Simulation summary

GaSc2N3 in Cmcm, +3% biaxial strain in the (100) plane, other dimensions held; r2SCAN; mean in-plane stress, positive in tension: 10.43 GPa